Simulation summary

| Formula | Symmetry | Functional | Result |
|---|---|---|---|
| Ga2BaSe4 | Cccm | r2SCAN+rVV10 | unit-cell volume (28 atoms) 801.9 Å³ |
| Au4Li | Immm | r2SCAN+rVV10 | volume of the unit cell (10 atoms) 165.3 Å³; volume per atom 16.53 Å³ |
| fluorite-type lanthanum dihydride | Fm-3m | PET-MAD (a learned potential that was trained on r2SCAN), at its own relaxed structure and not DFT's | volume of the conventional unit cell (12 atoms) 182.6 Å³; volume per atom 15.22 Å³ |
| SnSe | I4/mmm | PET-OMat-S (machine-learned potential) | conventional cell volume (8 atoms) 237.5 Å³ |
| AsInS2Te | Imm2 | PET-OMat-S (machine-learned potential) | cell volume 639.9 Å³; number of formula units Z 4 |
| Al4CdY | F-43m | r2SCAN meta-GGA | volume of the unit cell (24 atoms) 473.6 Å³; volume per atom 19.73 Å³ |
| Ta3C2 | P4/mbm | HSE06 hybrid DFT | unit cell volume (10 atoms) 119.3 Å³ |
| ScInCu2O4 | C2/m | DFT (PBEsol) | unit-cell volume (Z = 2) 211.1 Å³; volume per atom 13.19 Å³ |
| Rb3GaS3 | C2/m | r2SCAN+rVV10 | unit cell volume 865.2 Å³; number of atoms in the cell 28; volume per atom 30.90 Å³ |
| Cu2AgMg | I-4m2 | EAM (force field) | unit cell volume (Z = 2) 127.8 Å³ |
| orthorhombic bismuth chromite | - | r2SCAN+U | unit-cell volume (Z = 4) 233.2 Å³ |
| epsilon-Ti2N | P42/mnm | HSEsol | unit cell volume (Z = 2) 70.96 Å³ |
| PbVO5SeF | Pbca | PBE0 | conventional cell volume 1072 Å³; number of atoms in the cell 72 |
| Fe4Ba2P3Sb | Amm2 | DFT (PBE) | cell volume 388.4 Å³; number of formula units Z 2 |
| PtSn2Te6 | P-3m1 | DFT-LDA | unit cell volume 244.8 Å³; number of formula units Z 1 |
| Fe2LiB2 | I4/mmm | SevenNet-l3i5 (machine-learned potential) | volume of the unit cell 94.71 Å³; number of atoms in the cell 10; volume per atom 9.471 Å³ |
| Mn2Sr2SbAs3 | Imm2 | r2SCAN meta-GGA | unit-cell volume 392.6 Å³; number of formula units Z 2 |
| HgHI | P1 | optB88-vdW | cell volume 172.8 Å³; number of atoms in the cell 6; volume per atom 28.81 Å³ |
| LiMgPdSn-type CoFeCrGe | - | DFT (PBEsol) | conventional cell volume (Z = 4) 179.1 Å³ |
| InCuAg | Imma | DFT (PBEsol) | unit cell volume (12 atoms) 202.4 Å³ |
| Au3Y3Sb4 | I-43d | r2SCAN meta-GGA | unit cell volume 972.0 Å³; number of formula units Z 4 |
| B3N2As | P63/mmc | DFT-LDA | volume of the unit cell (12 atoms) 140.1 Å³ |
| cubic perovskite lanthanum scandium oxide | - | DFT (PBE) | volume of the unit cell 67.72 Å³; number of atoms in the cell 5 |
| AlCa2Sr | P4/mmm | DFT-LDA | cell volume V (Z = 1) 133.3 Å³ |
| NiPdGe2 | P21/m | SevenNet-l3i5 (machine-learned potential) | volume of the unit cell 122.0 Å³; number of atoms in the cell 8 |
| TiAu3NaTe4 | P-43m | MS1 | unit cell volume 264.9 Å³; number of atoms in the cell 9 |
| AuBr (gold monobromide) | P4/nmm | r2SCAN meta-GGA | unit-cell volume (Z = 2) 107.1 Å³ |
| C11b niobium disilicide | I4/mmm | CHGNet 0.3.0 (machine-learned potential) | conventional cell volume 89.68 Å³; number of formula units Z 2 |
| Ag3LiO4 | P21/c | r2SCAN meta-GGA | unit cell volume 198.4 Å³; number of atoms in the cell 16 |
| Li2BeO2 | Pmma | r2SCAN meta-GGA | volume of the unit cell (Z = 2) 75.90 Å³; volume per atom 7.590 Å³ |
| Ga4CaO7 | C2/c | r2SCAN meta-GGA | volume of the conventional unit cell (Z = 4) 649.4 Å³ |
| CoPt3 | Cmmm | r2SCAN meta-GGA | unit cell volume (Z = 2) 116.4 Å³; volume per atom 14.55 Å³ |